First-principles data

inverse perovskite La$_{3}$InN, (111) surface plane, top layer La$_{3}$In, then N by r²SCAN+rVV10 → work function 3.11 eV